First-principles data

Task: estimate the optB88-vdW result for tetragonal MoOCl$_4$ [I4, #79].
Answer: elastic modulus C$_{33}$ 58.93 GPa, elastic modulus C$_{44}$ 12.72 GPa and Poisson's ratio (Voigt–Reuss–Hill average) 0.232

Q: What does r2SCAN give for monoclinic BaGaPaO$_5$ [C2/c, #15]?
A: The V$_{zz}$(Ba) is 20.3 ×10²¹ V/m², the Ba quadrupolar asymmetry parameter η$_Q$ is 0.46, the modulus of the barium nuclear quadrupole coupling e²Qq/h is 116 MHz, the highest Ba NQR frequency is 60.0 MHz, the V$_{zz}$(Ga) is 2.13 ×10²¹ V/m² and the Ga quadrupolar asymmetry parameter η$_Q$ is 0.79.

Task: estimate the PBEsol result for SrRh2GeP [I4mm].
Answer: bulk elastic modulus 89 GPa

Q: What does r2SCAN give for Na6VO5Br [F-43m]?
A: The energy above the convex hull is 5 meV per atom, the cohesive energy per atom is 4.09 eV per atom and the theoretical density is 2.66 g/cc.

Task: estimate the r2SCAN+rVV10 result for Co(0001) on Al-ended Ti2AlC(0001) (211 MAX structure) (remark: this method failed its lab check).
Answer: work of separation 3.73 J/m², adhesion work (no more than twice the surface energy of the metal) 3.73 J/m² and θ$_c$ 62 degrees

Q: What does r2SCAN give for Hf3TiO8 [C2/m] (remark: without LO-TO splitting)?
A: The ω$_{max}$(Γ) is 806 cm⁻¹.

Q: What does r2SCAN give for KTP-type RbSc(AsO$_4$)F?
A: The m$_e$* along b is 0.64 m_0, the m$_e$*[001] is 0.68 m_0 and the m$_e$* along a is 0.75 m_0.

Task: estimate the r2SCAN+U+rVV10 result for triclinic MnAu$_2$F$_8$ [P$\bar{1}$, #2].
Answer: average Bader volume of Mn 7.5 Å3, average Bader volume of Au 19.3 Å3 and average Bader volume of F 13.5 Å3

Q: What does HSE06 give for orthorhombic V$_2$TaSn [Cmcm, #63] (biaxially strained by -1.5% in the (001) plane)?
A: The mean atomic volume is 15.8 Å³/atom.

Q: What does r2SCAN give for NaSrBO3 [P21/c]?
A: The average electron effective mass is 0.57 m_0.

Task: estimate the r2SCAN result for hexagonal Mg$_3$Ni$_2$AuIn$_3$ [P$\bar{6}$2m, #189].
Answer: volume-normalized absorption cross section of a small nanosphere in water (400–700 nm) 11 μm²/μm³ and volume-normalized absorption cross section of a small nanosphere in water (700–1350 nm) 4.6 μm²/μm³

Task: estimate the r2SCAN+rVV10 with HSE06 band edges result for the Bi self-interstitial in trigonal SrMg$_2$Bi$_2$ [P$\bar{3}$m1, #164].
Answer: unpaired electron count at charge +3 0.00, unpaired electron count at charge +2 1, unpaired electron count at charge 0 1 and unpaired electron count at charge -1 0.00

Q: What does HSE06 give for orthorhombic Hf$_2$ZrTaW$_4$Si$_4$ [Aem2, #39] ((2,2) superlattice)?
A: The density of states within about 0.4 eV of the Fermi energy is 0.506 states/eV per atom.

Task: estimate the r2SCANh result for beta-KSiH3 [Pnma].
Answer: formation energy per atom -0.19 eV per atom

Q: What does r2SCAN+rVV10 with HSE06 band edges give for Sn at the As position in monoclinic K$_2$AgAs$_3$Se$_6$ [P2$_1$/c, #14] (Wyckoff site 4e at 0.39, 0.17, 0.51, growth conditions giving the lowest defect formation energy)?
A: The E$_{form}$ (E$_F$ at midgap) is 0.57 eV.

Task: estimate the r2SCAN result for Rh5Zn6Ga [Immm].
Answer: n(Rh 4d) per atom summed over filled states 8.8, occupied Rh 4d band center relative to the Fermi level -2.28 eV, n(Zn 3d) per atom summed over filled states 10, occupied Zn 3d band center relative to the Fermi level -7.16 eV, n(Ga 4s) per atom summed over filled states 1.4 and occupied Ga 4s band center relative to the Fermi level -7.32 eV

Q: What does PBEsol give for rhombohedral Zn$_2$InGa$_3$O$_8$ [R$\bar{3}$m, #166]?
A: The lowest zone-centre optic mode frequency (negative when imaginary) is 100.8 cm⁻¹, the orientationally averaged electronic relative permittivity ε$_r$,∞ is 4.416, the orientation-averaged phonon thermal conductivity at 300 K is 15.71 W/m-K, the κ$_L$ (⊥ c, 300 K) is 14.68 W/m-K, the lattice thermal conductivity parallel to c (300 K) is 17.79 W/m-K and the mean phonon thermal conductivity κ$_{ph}$ at 300 K, excluding phonon-isotope scattering is 15.88 W/m-K.

Task: estimate the vdW-DF3-opt1 result for orthorhombic CuC$_2$N$_3$ [Cmcm, #63] (biaxially strained by +1% in the (001) plane) (remark: doubtful: it relaxed to a cell whose proportions differ from the given one's by over 8%).
Answer: mean atomic volume 12.9 Å³/atom

Task: estimate the r2SCAN result for tetragonal LaNiO$_2$ [P4/mmm, #123].
Answer: Néel temperature T$_N$ 242 K, MFA critical temperature T$_c$ 344 K, Θ$_{CW}$ -336 K, spin-wave bandwidth 217 meV, maximum magnon propagation speed 81 km/s and lowest magnon propagation speed 60 km/s

Q: What does r2SCAN give for Mn at the Co position in tetragonal Fe$_2$CoNi$_9$ [P4/mmm, #123] (site fraction 1/4)?
A: The substitutional energy is -1.03 eV.

Q: What does r2SCAN give for Mg2Hf3Pt3 [P63/mcm]?
A: The free-carrier plasma energy without interband screening is 3.35 eV, the smallest principal value of unscreened ħω_p is 3.27 eV, the energy of the lowest-lying plasmon is 14.71 eV, the Q$_{LSP}$ (−ε′/ε″) at 633 nm is 0.17, the solar energy absorption of an opaque layer is 42 % and the fraction of daylight transmitted by a 10-nm-thick film is 23 %.

Task: estimate the r2SCAN result for KGaSi$_3$O$_8$ feldspar [P$\bar{1}$, #2].
Answer: formation energy per atom -2.79 eV per atom

Task: estimate the r2SCAN+rVV10 with HSE06 band edges result for N vacancy in C6H3N2SBr [P-1] (site 2i at 0.31 0.73 0.94).
Answer: (0/+1) donor level above the valence band 0.06 eV, (0/+1) donor level below the conduction band 3.19 eV, (−1/0) acceptor level above the valence band 2.56 eV and (−1/0) acceptor level below the conduction band 0.69 eV

Task: estimate the r2SCAN result for Ba2Hg3Pd7O14 [C2/m].
Answer: absorptive part of the interband relative permittivity at 3 eV 8.9 and absorptive part of the interband relative permittivity at 5 eV 5.8

Q: What does GW (G₀W₀@r2SCAN) give for tetragonal ErBi$_2$O$_4$I [P4/mmm, #123] (remark: 4f levels left out)?
A: The calculated band-gap energy is 2.75 eV.

Q: What does r2SCAN give for Pd3PtIn4 [R-3m]?
A: The Pd-4d N(E$_F$) per eV per Pd atom is 0.20, the Pt-5d N(E$_F$) per eV per Pt atom is 0.26, the In-5s N(E$_F$) per eV per In atom is 0.077 and the In-5p N(E$_F$) per eV per In atom is 0.28.

Task: estimate the r2SCAN+rVV10 result for cubic Sr$_3$LaP$_3$ [P2$_1$3, #198] (temperature: 300 K).
Answer: frequency ω at which the normalized cumulative κ$_L$ reaches 50% 43 cm⁻¹ and frequency ω at which the normalized cumulative κ$_L$ reaches 90% 109 cm⁻¹

Task: estimate the r2SCAN result for SrPdZnSb2 [P4/nmm].
Answer: elastic constant C$_{11}$ 81.6 GPa, elastic constant C$_{12}$ 54.9 GPa, elastic constant C$_{13}$ 57.2 GPa, elastic constant C$_{33}$ 88.9 GPa, elastic constant C$_{44}$ 26.4 GPa and elastic constant C$_{66}$ 23.7 GPa

Task: estimate the r2SCAN with HSE06 band edges result for La at the Ba position in fluorite-type BaF$_2$ (remark: further charges may be stable).
Answer: unpaired electron count at charge +1 0.00 and unpaired electron count at charge 0 1

Q: What does r2SCAN give for tetragonal RaZn$_2$O$_3$ [I4/mmm, #139]?
A: The n(Zn 3d) per atom summed over filled states is 9.9, the Zn 3d-band center vs. VBM (occupied states) is -5.33 eV, the n(O 2p) per atom summed over filled states is 5.4 and the O 2p-band center vs. VBM (occupied states) is -2.76 eV.

Q: What does r2SCAN give for tetragonal Hf$_4$TaZn$_3$ [P4/mmm, #123]?
A: The mean atomic volume is 18.4 Å³/atom.

Q: What does r2SCAN+rVV10 give for HfO$_2$-SiO$_2$-ZrO$_2$ glass (27 mol% SiO$_2$ and 19 mol% ZrO$_2$, balance HfO$_2$) (remark: a learned potential made the glass)?
A: The harmonic heat capacity at 500 K is 0.421 J/(g K) and the harmonic heat capacity at 600 K is 0.439 J/(g K).